{"compound": "α-V2Zn2O7", "system": "p-type carriers", "method": "r2SCAN with spin–orbit coupling", "S at carrier concentration 1e+18 cm⁻³ and T = 300 K [μV/K]": 649, "S at carrier concentration 1e+19 cm⁻³ and T = 300 K [μV/K]": 451, "S at carrier concentration 1e+20 cm⁻³ and T = 300 K [μV/K]": 257, "S at carrier concentration 1e+21 cm⁻³ and T = 300 K [μV/K]": 93}
{"compound": "Al4GaAgS8", "space_group": "P-42m", "system": "conduction-band electrons", "method": "r2SCAN with spin–orbit coupling", "S at carrier concentration 1e+18 cm⁻³ and T = 300 K [μV/K]": -442, "S at carrier concentration 1e+19 cm⁻³ and T = 300 K [μV/K]": -252, "S at carrier concentration 1e+20 cm⁻³ and T = 300 K [μV/K]": -108, "S at carrier concentration 1e+21 cm⁻³ and T = 300 K [μV/K]": -67}
{"compound": "MoO3", "space_group": "Pc", "system": "p-type carriers", "method": "HSE06 with spin–orbit coupling", "S at carrier concentration 1e+18 cm⁻³ and T = 300 K [μV/K]": 689, "S at carrier concentration 1e+19 cm⁻³ and T = 300 K [μV/K]": 491, "S at carrier concentration 1e+20 cm⁻³ and T = 300 K [μV/K]": 299, "S at carrier concentration 1e+21 cm⁻³ and T = 300 K [μV/K]": 144}
{"compound": "Zn4In2O7", "space_group": "P63/mmc", "system": "holes", "method": "r2SCAN with spin–orbit coupling", "remark": "The undoped crystal's own electrons and holes change the coefficient by 10 μV/K or more up to 10¹⁸ per cm³ at 900 K, and the second set's often at heavier doping and lower temperature too. Those values hang on the gap, and on giving electrons and holes the same relaxation time. r2SCAN usually makes a gap too narrow", "S at carrier concentration 1e+18 cm⁻³ and T = 300 K [μV/K]": 683, "S at carrier concentration 1e+19 cm⁻³ and T = 300 K [μV/K]": 485, "S at carrier concentration 1e+20 cm⁻³ and T = 300 K [μV/K]": 292, "S at carrier concentration 1e+21 cm⁻³ and T = 300 K [μV/K]": 124}
{"compound": "ZnHg2Se3", "space_group": "Cc", "system": "p-type carriers", "method": "HSE06 with spin–orbit coupling", "S at carrier concentration 1e+18 cm⁻³ and T = 300 K [μV/K]": 473, "S at carrier concentration 1e+19 cm⁻³ and T = 300 K [μV/K]": 282, "S at carrier concentration 1e+20 cm⁻³ and T = 300 K [μV/K]": 119, "S at carrier concentration 1e+21 cm⁻³ and T = 300 K [μV/K]": 43}
{"compound": "ZnCd2MgTe4", "space_group": "I-4", "system": "p-type carriers", "method": "HSE06 with spin–orbit coupling", "S at carrier concentration 1e+18 cm⁻³ and T = 300 K [μV/K]": 482, "S at carrier concentration 1e+19 cm⁻³ and T = 300 K [μV/K]": 287, "S at carrier concentration 1e+20 cm⁻³ and T = 300 K [μV/K]": 117, "S at carrier concentration 1e+21 cm⁻³ and T = 300 K [μV/K]": 34}
{"compound": "SmVO4", "space_group": "I41/a", "system": "holes", "method": "HSE06 hybrid DFT", "S at carrier concentration 1e+18 cm⁻³ and T = 300 K [μV/K]": 740, "S at carrier concentration 1e+19 cm⁻³ and T = 300 K [μV/K]": 541, "S at carrier concentration 1e+20 cm⁻³ and T = 300 K [μV/K]": 345, "S at carrier concentration 1e+21 cm⁻³ and T = 300 K [μV/K]": 162}
{"compound": "Mg2ZnWN4", "space_group": "I-42m", "system": "holes", "method": "r2SCAN with spin–orbit coupling", "S at carrier concentration 1e+18 cm⁻³ and T = 300 K [μV/K]": 666, "S at carrier concentration 1e+19 cm⁻³ and T = 300 K [μV/K]": 469, "S at carrier concentration 1e+20 cm⁻³ and T = 300 K [μV/K]": 282, "S at carrier concentration 1e+21 cm⁻³ and T = 300 K [μV/K]": 124}
{"compound": "Sr2PO3N", "space_group": "Pnma", "system": "p-type carriers", "method": "r2SCAN with spin–orbit coupling", "S at carrier concentration 1e+18 cm⁻³ and T = 300 K [μV/K]": 656, "S at carrier concentration 1e+19 cm⁻³ and T = 300 K [μV/K]": 457, "S at carrier concentration 1e+20 cm⁻³ and T = 300 K [μV/K]": 260, "S at carrier concentration 1e+21 cm⁻³ and T = 300 K [μV/K]": 73}
{"compound": "ZnMo2O7", "space_group": "P21", "system": "holes", "method": "HSE06 with spin–orbit coupling", "remark": "The holes are so heavy that they may hop rather than move in bands, which the calculation assumes", "S at carrier concentration 1e+18 cm⁻³ and T = 300 K [μV/K]": 726, "S at carrier concentration 1e+19 cm⁻³ and T = 300 K [μV/K]": 528, "S at carrier concentration 1e+20 cm⁻³ and T = 300 K [μV/K]": 330, "S at carrier concentration 1e+21 cm⁻³ and T = 300 K [μV/K]": 138}
{"compound": "BiAuCa", "space_group": "F-43m", "system": "conduction-band electrons", "method": "HSE06 with spin–orbit coupling", "S at carrier concentration 1e+18 cm⁻³ and T = 300 K [μV/K]": -41, "S at carrier concentration 1e+19 cm⁻³ and T = 300 K [μV/K]": -41, "S at carrier concentration 1e+20 cm⁻³ and T = 300 K [μV/K]": -38, "S at carrier concentration 1e+21 cm⁻³ and T = 300 K [μV/K]": -17}
{"compound": "inverse spinel SnMg2O4", "space_group": "Imma", "system": "conduction-band electrons", "method": "HSE06 with spin–orbit coupling", "S at carrier concentration 1e+18 cm⁻³ and T = 300 K [μV/K]": -351, "S at carrier concentration 1e+19 cm⁻³ and T = 300 K [μV/K]": -166, "S at carrier concentration 1e+20 cm⁻³ and T = 300 K [μV/K]": -47}
{"compound": "TiGeO4", "space_group": "I-4m2", "system": "conduction-band electrons", "method": "HSE06 with spin–orbit coupling", "S at carrier concentration 1e+18 cm⁻³ and T = 300 K [μV/K]": -612, "S at carrier concentration 1e+19 cm⁻³ and T = 300 K [μV/K]": -414, "S at carrier concentration 1e+20 cm⁻³ and T = 300 K [μV/K]": -216, "S at carrier concentration 1e+21 cm⁻³ and T = 300 K [μV/K]": -46}
{"compound": "U2SiO8·2H2O", "space_group": "Fddd", "system": "conduction-band electrons", "method": "r2SCAN with spin–orbit coupling", "remark": "The electrons are so heavy that they may hop rather than move in bands, which the calculation assumes", "S at carrier concentration 1e+18 cm⁻³ and T = 300 K [μV/K]": -798, "S at carrier concentration 1e+19 cm⁻³ and T = 300 K [μV/K]": -600, "S at carrier concentration 1e+20 cm⁻³ and T = 300 K [μV/K]": -402, "S at carrier concentration 1e+21 cm⁻³ and T = 300 K [μV/K]": -206}
{"compound": "V2ZnNa2O7", "space_group": "P-42_1m", "system": "conduction-band electrons", "method": "r2SCAN with spin–orbit coupling", "remark": "The electrons are so heavy that they may hop rather than move in bands, which the calculation assumes", "S at carrier concentration 1e+18 cm⁻³ and T = 300 K [μV/K]": -812, "S at carrier concentration 1e+19 cm⁻³ and T = 300 K [μV/K]": -613, "S at carrier concentration 1e+20 cm⁻³ and T = 300 K [μV/K]": -414, "S at carrier concentration 1e+21 cm⁻³ and T = 300 K [μV/K]": -212}
{"compound": "Y3NTe3", "space_group": "P2_1/c", "system": "p-type carriers", "method": "r2SCAN with spin–orbit coupling", "S at carrier concentration 1e+18 cm⁻³ and T = 300 K [μV/K]": 387, "S at carrier concentration 1e+19 cm⁻³ and T = 300 K [μV/K]": 200, "S at carrier concentration 1e+20 cm⁻³ and T = 300 K [μV/K]": 67, "S at carrier concentration 1e+21 cm⁻³ and T = 300 K [μV/K]": 30}
{"compound": "HgAg2GeTeS3", "space_group": "Cm", "system": "conduction-band electrons", "method": "HSE06 with spin–orbit coupling", "S at carrier concentration 1e+18 cm⁻³ and T = 300 K [μV/K]": -252, "S at carrier concentration 1e+19 cm⁻³ and T = 300 K [μV/K]": -93, "S at carrier concentration 1e+20 cm⁻³ and T = 300 K [μV/K]": -27}
{"compound": "rock-salt HoAs", "system": "conduction-band electrons", "method": "HSE06 hybrid DFT", "S at carrier concentration 1e+18 cm⁻³ and T = 300 K [μV/K]": -6, "S at carrier concentration 1e+19 cm⁻³ and T = 300 K [μV/K]": -6, "S at carrier concentration 1e+20 cm⁻³ and T = 300 K [μV/K]": -7, "S at carrier concentration 1e+21 cm⁻³ and T = 300 K [μV/K]": -13}
{"compound": "Zn2SiO4-III", "space_group": "Pnma", "system": "holes", "method": "r2SCAN with spin–orbit coupling", "S at carrier concentration 1e+18 cm⁻³ and T = 300 K [μV/K]": 613, "S at carrier concentration 1e+19 cm⁻³ and T = 300 K [μV/K]": 416, "S at carrier concentration 1e+20 cm⁻³ and T = 300 K [μV/K]": 232, "S at carrier concentration 1e+21 cm⁻³ and T = 300 K [μV/K]": 114}
{"compound": "Tl2GeS3", "space_group": "P-1", "system": "p-type carriers", "method": "r2SCAN with spin–orbit coupling", "S at carrier concentration 1e+18 cm⁻³ and T = 300 K [μV/K]": 561, "S at carrier concentration 1e+19 cm⁻³ and T = 300 K [μV/K]": 364, "S at carrier concentration 1e+20 cm⁻³ and T = 300 K [μV/K]": 184, "S at carrier concentration 1e+21 cm⁻³ and T = 300 K [μV/K]": 58}
{"compound": "2H-CuGaO2", "space_group": "P63/mmc", "system": "holes", "method": "r2SCAN with spin–orbit coupling", "remark": "The undoped crystal's own electrons and holes change the coefficient by 10 μV/K or more up to 10¹⁸ per cm³ at 900 K, and the second set's often at heavier doping and lower temperature too. Those values hang on the gap, and on giving electrons and holes the same relaxation time. r2SCAN usually makes a gap too narrow. HSE06 gives these bands a gap of 2.44 eV", "S at carrier concentration 1e+18 cm⁻³ and T = 300 K [μV/K]": 844, "S at carrier concentration 1e+19 cm⁻³ and T = 300 K [μV/K]": 646, "S at carrier concentration 1e+20 cm⁻³ and T = 300 K [μV/K]": 447, "S at carrier concentration 1e+21 cm⁻³ and T = 300 K [μV/K]": 245}
{"compound": "InYTeO6", "space_group": "P-31c", "system": "conduction-band electrons", "method": "HSE06 with spin–orbit coupling", "S at carrier concentration 1e+18 cm⁻³ and T = 300 K [μV/K]": -378, "S at carrier concentration 1e+19 cm⁻³ and T = 300 K [μV/K]": -190, "S at carrier concentration 1e+20 cm⁻³ and T = 300 K [μV/K]": -56}
{"compound": "Bi3O3S", "space_group": "R-3", "system": "conduction-band electrons", "method": "r2SCAN with spin–orbit coupling", "remark": "The undoped crystal's own electrons and holes change the coefficient by 10 μV/K or more up to 10²¹ per cm³ at 300 K, up to 10²¹ at 600 K and up to 10²¹ at 900 K, and the second set's often at heavier doping and lower temperature too. Those values, of which some even have their sign reversed, hang on the overlap, and on giving electrons and holes the same relaxation time. r2SCAN can close a real gap. HSE06 gives these bands no gap", "S at carrier concentration 1e+18 cm⁻³ and T = 300 K [μV/K]": 5, "S at carrier concentration 1e+19 cm⁻³ and T = 300 K [μV/K]": 4, "S at carrier concentration 1e+20 cm⁻³ and T = 300 K [μV/K]": 2, "S at carrier concentration 1e+21 cm⁻³ and T = 300 K [μV/K]": -13}
{"compound": "Al4CdP4Se", "space_group": "R3m", "system": "conduction-band electrons", "method": "HSE06 with spin–orbit coupling", "S at carrier concentration 1e+18 cm⁻³ and T = 300 K [μV/K]": -471, "S at carrier concentration 1e+19 cm⁻³ and T = 300 K [μV/K]": -277, "S at carrier concentration 1e+20 cm⁻³ and T = 300 K [μV/K]": -110, "S at carrier concentration 1e+21 cm⁻³ and T = 300 K [μV/K]": -22}